DFT results

With r2SCAN meta-GGA, we obtain for F9Hg2KRb3 [P-3m1] a DOS at E_F of 0.19 per eV per atom.
With r2SCAN meta-GGA, we obtain for Cs2KO7Pa2 [I4/mmm] a DOS at E_F of 0.43 per eV per atom.